Calculated properties

- Ba2CeNiO5 [Cmc21, No. 36]: r2SCAN+U electron effective mass along a 15 mₑ, me*[001] 42 mₑ